First-principles data

Task: estimate the r2SCAN+rVV10 shifted to the HSE06 gap result for rhombohedral RbTbSeS (R3m, #160).
Answer: refractive index at long wavelengths 2.22, electronic permittivity 4.91, refractive index at 589 nm 2.34, birefringence at long wavelengths 0.099, birefringence at 589 nm 0.134 and Abbe number 13

Q: What does r2SCAN+rVV10 shifted to the HSE06 gap give for rhombohedral CsBe₂NpCl₈ (R-3, #148)?
A: The refractive index at long wavelengths is 1.71, the electronic permittivity is 2.91, the refractive index at 589 nm is 1.73, the birefringence at long wavelengths is 0.019, the birefringence at 589 nm is 0.023 and the Abbe number is 49.